Simulation summary

crystal & symmetry & method & result \\
\hline
SrY$_{2}$GeN$_{4}$ & Cmcm, No. 63 & DFT (r2SCAN) & unit cell volume 475.2 Å³; number of formula units Z 4 \\
cubic K$_{2}$HfCl$_{6}$ & - & PET-OMat-S+D3(BJ) (machine-learned potential) & unit cell volume (Z = 4) 988.1 Å³ \\